PbCd2ZnSe4 (space group Pm), -1.2% biaxial strain in the (001) plane by HSE => longest distance from Zn to its first shell of neighbours 2.567 Å, strain normal to the (001) plane 0.782 %